Computed values

1. SrPdAu4 (P-6m2): r²SCAN unit cell volume (Z = 1) 124.1 Å³
2. L12 PdAu3 (Pm-3m): r²SCAN unit cell volume (Z = 1) 67.36 Å³, volume per atom 16.84 Å³
3. CsK2 (Fd-3m): r²SCAN unit cell volume 2225 Å³, number of formula units Z 8
4. Ra2CaWO6 (Fm-3m): r2SCAN+U unit cell volume (Z = 4) 615.2 Å³
5. CoWO3(CO3) (R3): r2SCAN+U+rVV10 unit cell volume (hexagonal axes, 27 atoms) 282.4 Å³
6. ordered Sn0.5Si0.5O2 (Pnc2): PBE unit cell volume (12 atoms) 121.6 Å³
7. LiIrS2 (P-3m1): HSE06 unit cell volume (Z = 1) 63.00 Å³, volume per atom 15.75 Å³
8. tetragonal pentamolybdenum trisilicide: BLYP unit cell volume 480.3 Å³, number of atoms in the cell 32